{"formula": "AgLa₅Te₄", "sg": "Immm, #71", "xc": "r2SCAN", "net magnetic moment μ [Bohr magnetons per atom]": 0.0}
{"formula": "SnO₂ (tin dioxide)", "sg": "Pbca, #61", "case": "+1.5% (001) biaxial strain, out-of-plane dimension fixed", "xc": "HSE06", "wavenumber of the lowest-lying optical phonon at the Brillouin zone centre (negative if imaginary) [cm⁻¹]": 43.98}
{"formula": "InBaTeO₆", "sg": "P312, #149", "xc": "r2SCAN", "Te–O nearest-neighbor distance [Å]": 1.93, "In–O nearest-neighbor distance [Å]": 2.15, "Ba–O nearest-neighbor distance [Å]": 2.71}
{"formula": "Ca4Ni2RuC5", "sg": "C2/m", "xc": "r2SCAN", "remark": "metallic, and in good metals electrons carry most of the heat", "bulk-to-shear modulus ratio": 2.87, "longitudinal wave speed c_L [km s⁻¹]": 5.84, "transverse wave speed c_T [km s⁻¹]": 2.85, "average sound velocity [km s⁻¹]": 3.20, "Debye temperature [K]": 378, "minimal lattice thermal conductivity (k_min) [W/(m K)]": 1.0}
{"formula": "Cu₂BaSi", "sg": "R-3m, #166", "xc": "r2SCAN", "elastic constant C11 [GPa]": 151, "elastic constant C12 [GPa]": 46.2, "elastic constant C13 [GPa]": 22.8, "elastic constant C33 [GPa]": 108, "elastic constant C44 [GPa]": 12.7, "elastic constant C14 [GPa]": -3.9}
{"formula": "TaYEu₂O₇", "sg": "Cmcm, #63", "xc": "r2SCAN", "average volume per atom [Å3/atom]": 14}
{"formula": "CdEu₄Ba", "sg": "P4/mmm, #123", "case": "lattice fixed to that of BaEu₄Y", "xc": "PET-OMat-S (machine-learned potential)", "wavenumber of the lowest-lying optical phonon at the Brillouin zone centre (negative if imaginary) [cm⁻¹]": 24.18}
{"formula": "Np₄CaO₁₂", "sg": "C2/m, #12", "xc": "r2SCAN+U", "E_f [eV per atom]": -3.1}
{"formula": "GaPt₇Ca₂P₃", "sg": "I-4m2, #119", "xc": "r2SCAN", "Pt–P nearest-neighbor distance [Å]": 2.28, "Pt–Ga nearest-neighbor distance [Å]": 2.80, "Pt–Pt nearest-neighbor distance [Å]": 2.80, "Ca–P nearest-neighbor distance [Å]": 3.02}
{"formula": "B₇N₄P₃", "sg": "I-4m2, #119", "xc": "PET-OMat-S (machine-learned potential)", "average volume per atom [Å3/atom]": 8}
{"formula": "ZnSrH₄", "sg": "I4₁/a, #88", "xc": "r2SCAN", "net magnetic moment μ [Bohr magnetons per atom]": 0.0}
{"formula": "2H-niobium diselenide", "measured": "bulk modulus 41 GPa", "xc": "r2SCAN+rVV10", "bulk modulus K [GPa]": 45}
{"formula": "CuPdIrTi", "sg": "F-43m, #216", "xc": "SevenNet-l3i5 (machine-learned potential)", "bulk modulus K [GPa]": 180}
{"formula": "Al₅Zn₃", "sg": "P-1, #2", "xc": "r2SCAN", "width of the hyperbolic region [eV]": 0.00, "average interband dielectric loss factor ε″ over the 800–2500 nm band": 120}
{"formula": "Ga₇Ag₅Sr", "sg": "Imm2, #44", "xc": "r2SCAN", "reflectivity for light of wavelength 450 nm [%]": 69, "reflectivity for light of wavelength 550 nm [%]": 71, "reflectivity for light of wavelength 633 nm [%]": 72, "reflectivity for light of wavelength 650 nm [%]": 73}
{"formula": "Sn₄Ir₄MgLi", "sg": "Pmm2, #25", "case": "1:1 superlattice", "xc": "r2SCAN", "average distance between Li and its 12 nearest neighbours [Å]": 2.921}
{"formula": "Fe₄TiHf", "sg": "F-43m, #216", "xc": "r2SCAN", "elastic constant C11 [GPa]": 251, "elastic constant C12 [GPa]": 100, "elastic constant C44 [GPa]": 107}
{"formula": "CuCaF₄", "sg": "P2₁/c, #14", "xc": "PBEsol", "E_f [eV per atom]": -2.7}
{"formula": "VSn₂KBr₈", "sg": "P-1, #2", "xc": "r2SCAN+U+rVV10", "magnitude of m_s(V) with SOC [Bohr magnetons]": 1.85}
{"formula": "Cr₂CuO₅", "sg": "C2/c, #15", "xc": "r2SCAN+U", "elastic constant C11 [GPa]": 410, "elastic constant C12 [GPa]": 131, "elastic constant C13 [GPa]": 117, "elastic constant C22 [GPa]": 288, "elastic constant C23 [GPa]": 107, "elastic constant C33 [GPa]": 245}
{"formula": "IrSc₃O₆", "sg": "R-3, #148", "xc": "r2SCAN", "lattice vibrational free energy at 50 K [meV atom⁻¹]": 69, "lattice vibrational free energy at 100 K [meV atom⁻¹]": 68, "lattice vibrational free energy at 200 K [meV atom⁻¹]": 61, "lattice vibrational free energy at 298 K [meV atom⁻¹]": 47, "lattice vibrational free energy at 600 K [meV atom⁻¹]": -32, "lattice vibrational free energy at 1000 K [meV atom⁻¹]": -191}
{"formula": "Mg2TiZn6", "sg": "P6/mmm", "xc": "r2SCAN", "E_f [eV per atom]": -0.1}
{"formula": "Ga₃LaCaS₇", "sg": "P2₁, #4", "case": "N replacing S, Wyckoff site 2a, x = 0.3, y = 0.62, z = 0.73", "xc": "r2SCAN with HSE06 band edges", "remark": "further charges may be stable", "PL FWHM (300 K, electron capture, initial charge 0) [eV]": 0.42}
{"formula": "Ba4CuInBi4", "sg": "I222", "xc": "r2SCAN", "net magnetic moment μ [Bohr magnetons per atom]": 0.0}
{"formula": "SnGeO₄", "sg": "Pmmm, #47", "xc": "MACE-MPA-0 (machine-learned potential)", "wavenumber of the lowest-lying optical phonon at the Brillouin zone centre (negative if imaginary) [cm⁻¹]": 87.46}
{"formula": "SnAl₂MgAs₄", "sg": "I-42m, #121", "xc": "PBEsol", "average volume per atom [Å3/atom]": 25}
{"formula": "YB4", "sg": "P4/mbm", "case": "(211) surface", "xc": "r2SCAN", "specific surface energy [J/m^2]": 2.2}
{"formula": "CeLa₂Na₃S₆", "sg": "C2/m, #12", "xc": "r2SCAN+rVV10", "net magnetic moment μ [Bohr magnetons per atom]": 0.1}
{"formula": "cadmium tin phosphide chalcopyrite", "case": "Sn antisite on the Cd site, at the defect's most favorable μ limit", "xc": "r2SCAN+rVV10 with HSE06 band edges", "remark": "further charges may be stable", "defect formation energy E^f for a mid-gap Fermi level [eV]": 0.48}
{"formula": "MgSiO₃ (magnesium metasilicate)", "sg": "C2/m, #12", "measured": "MgSiO3 (enstatite, Pbca): density 3190 kg/m³", "xc": "r2SCAN", "density [g/cc]": 3.67, "formation energy ΔE_cp relative to the most competing phases [meV atom⁻¹]": 252, "energy of cohesion [eV per atom]": 5.80}
{"formula": "MoNb₂O₈", "sg": "P1, #1", "xc": "r2SCAN", "vibrational frequency with the highest IR intensity [cm⁻¹]": 697, "highest infrared intensity among the vibrational modes [km/mol]": 3946, "total intensity of the IR-active modes [km/mol]": 22079, "max. polar LO freq. [cm⁻¹]": 994}
{"formula": "Na₂Cs₂SeTe", "sg": "P4mm, #99", "xc": "r2SCAN", "average high-frequency dielectric constant": 3.857, "zero-frequency electronic refractive index (directional average)": 1.964, "birefringence (n_e − n_o)": -0.017}